Calculated properties

We ran r2SCAN meta-GGA on ScZrAs2 in I41/amd and found that its scandium electric field gradient (V_zz) is 0.25 ×10²¹ V/m², its Sc-site field-gradient asymmetry parameter is 0.00, its modulus of the scandium nuclear quadrupole coupling e²Qq/h is 1.33 MHz, its Sc NQR frequency ν_NQR (highest line) is 0.286 MHz, its zirconium electric field gradient (V_zz) is 0.31 ×10²¹ V/m² and its Zr-site field-gradient asymmetry parameter is 0.00.
When TaTi2Zr in #123 is calculated with r2SCAN meta-GGA, the zirconium electric field gradient (V_zz) is -5.51 ×10²¹ V/m², the Zr-site field-gradient asymmetry parameter is 0.00, the modulus of the zirconium nuclear quadrupole coupling e²Qq/h is 23.4 MHz, the Zr NQR frequency ν_NQR (highest line) is 7.03 MHz, the titanium electric field gradient (V_zz) is 0.81 ×10²¹ V/m² and the Ti-site field-gradient asymmetry parameter is 0.00.
We ran r2SCAN+rVV10 on NaPaCl14 in P1 and found that its sodium electric field gradient (V_zz) is -0.71 ×10²¹ V/m², its Na-site field-gradient asymmetry parameter is 0.45, its modulus of the sodium nuclear quadrupole coupling e²Qq/h is 1.77 MHz, its Na NQR frequency ν_NQR (highest line) is 0.917 MHz, its protactinium electric field gradient (V_zz) is -4.41 ×10²¹ V/m² and its Pa-site field-gradient asymmetry parameter is 0.57.
We ran r2SCAN meta-GGA on GaAuSr in #194 and found that its strontium electric field gradient (V_zz) is -2.36 ×10²¹ V/m², its Sr-site field-gradient asymmetry parameter is 0.00, its modulus of the strontium nuclear quadrupole coupling e²Qq/h is 17.4 MHz, its Sr NQR frequency ν_NQR (highest line) is 2.91 MHz, its gallium electric field gradient (V_zz) is 12.1 ×10²¹ V/m² and its Ga-site field-gradient asymmetry parameter is 0.00.